Simulation summary

- monoclinic Y6Te5S in C2/m: r²SCAN+rVV10 localized surface plasmon resonance quality factor −ε_1/ε_2 at 633 nm 0.23, solar absorptance α_s (opaque) 54 %, daylight transmission at 10 nm thickness 59 %, spectral width of the hyperbolic regime 0.00 eV, interband ε_2 averaged over 800–2500 nm 31
- tetragonal TiFeAs in P4/nmm: DFT (r2SCAN) localized surface plasmon resonance quality factor −ε_1/ε_2 at 633 nm 0.13, solar absorptance α_s (opaque) 41 %, daylight transmission at 10 nm thickness 24 %, spectral width of the hyperbolic regime 0.00 eV, interband ε_2 averaged over 800–2500 nm 48
- hexagonal CeMgTl in P-62m: DFT (r2SCAN) localized surface plasmon resonance quality factor −ε_1/ε_2 at 633 nm 0.10, solar absorptance α_s (opaque) 42 %, daylight transmission at 10 nm thickness 21 %, spectral width of the hyperbolic regime 0.00 eV, interband ε_2 averaged over 800–2500 nm 34